We ran PBEsol on LiRuF6 in P312 and found that its unit cell volume is 97.15 Å³ and its number of atoms in the cell is 8. We ran r2SCAN on Cu2NiSn in R3m and found that its unit cell volume (hexagonal axes, 24 atoms) is 324.2 Å³ and its volume per atom is 13.51 Å³. We ran PBEsol on RuCoSn8 in I-4c2 and found that its unit cell volume is 894.1 Å³, its number of atoms in the cell is 40 and its volume per atom is 22.35 Å³. We ran r2SCAN on CsAg2F5 in I41md and found that its unit cell volume (32 atoms) is 622.4 Å³. We ran r2SCAN on ZrBeP2 in P3m1 and found that its unit cell volume is 69.32 Å³ and its number of atoms in the cell is 4. We ran PBEsol on zinc silicate in I-42m and found that its unit cell volume (Z = 2) is 172.3 Å³. When Bi3NbO5 in Pmn21 is calculated with r2SCAN+rVV10, the unit cell volume is 1248 Å³ and the number of formula units Z is 8. We ran PBE on Hf3TiSe8 in P-4m2 and found that its unit cell volume is 280.4 Å³ and its number of formula units Z is 1. We ran r2SCAN+rVV10+SOC on YAuIn in P-62m and found that its unit cell volume is 201.3 Å³ and its number of atoms in the cell is 9. We ran r2SCAN on Ca5CdWO6F6 in P1 and found that its unit cell volume (19 atoms) is 257.8 Å³. We ran PBEsol on K5CuSe3 in P-62m and found that its unit cell volume (9 atoms) is 312.7 Å³. We ran r2SCAN+D4 on SmSI-type hafnium nitride chloride and found that its unit cell volume (hexagonal axes) is 308.9 Å³ and its number of atoms in the cell is 18. We ran HSE06 on Ag2HgGeSe4 in Pmn21 and found that its unit cell volume is 428.3 Å³ and its number of atoms in the cell is 16. When In2TeS in Pmn21 is calculated with PET-MAD-S 1.6+D3(BJ) (machine-learned potential), the unit cell volume is 222.1 Å³ and the number of formula units Z is 2. When wurtz-stannite Cu2CdSiS4 is calculated with r2SCANh, the unit cell volume is 306.4 Å³ and the number of atoms in the cell is 16. When tetragonal Na3SbS4 in P-421c is calculated with r2SCAN, the unit cell volume is 373.3 Å³, the number of atoms in the cell is 16 and the volume per atom is 23.33 Å³.